First-principles data

Formula & Space group & Case & Functional & Result \\
\hline
Y2O3 & Ia-3 & C migration by the vacancy mechanism, bixbyite, on O's site, paired with a vacancy of O, charge 0 & r²SCAN & energy barrier for three-dimensional migration 2.59 eV; maximum E$_{saddle}$ among steps that move the dopant 2.43 eV \\
BiCa$_4$OSb & I4mm & - & r2SCAN+rVV10 and r2SCAN & electron Fröhlich parameter α$_e$ 0.840; e⁻ polaron binding energy 24 meV; electron polaron effective mass 0.28 m0; α$_h$ 0.936; hole polaron stabilization energy 27 meV; polaronic hole mass 0.39 m0 \\
GePaSe$_3$ & Pmc2$_1$ & - & r2SCAN+rVV10 & volume 28.6 A^3/atom \\
indium oxide (100) on rubidium hexachloroplatinate (100) & - & - & r2SCAN+rVV10 & interfacial work of separation 0.66 J m⁻²; closest atomic contact across the interface 2.57 Å; potential step due to the interface dipole 2.01 eV \\